Experiment gives KTaO3 (Pm-3m) a Debye temperature of 594 K (cubic perovskite, from elastic constants). Calculations on KTaO3 (Pm-3m) with PET-OMAD-S (machine-learned potential) yield a longitudinal wave velocity of the polycrystalline aggregate of 7.081 km/s, a shear sound speed (polycrystalline) of 4.129 km/s and a Debye characteristic temperature from elastic data of 585.0 K.

Calculations on trigonal GaN$_2$Y (P3m1, no. 156) (-0.75% biaxial strain in the (11-20) plane) with PBEsol yield a longitudinal wave velocity of the polycrystalline aggregate of 5.840 km/s, a shear sound speed (polycrystalline) of 2.631 km/s and a Debye characteristic temperature from elastic data of 362.2 K.

Calculations on Cu3Au-type Ag$_3$Au with PET-OMAD-S (machine-learned potential) yield a longitudinal wave velocity of the polycrystalline aggregate of 3.705 km/s, a shear sound speed (polycrystalline) of 1.790 km/s and a Debye characteristic temperature from elastic data of 234.6 K.

Calculations on B2 CaPd with PBEsol yield a longitudinal wave velocity of the polycrystalline aggregate of 3.962 km/s, a shear sound speed (polycrystalline) of 1.904 km/s and a Debye characteristic temperature from elastic data of 231.6 K.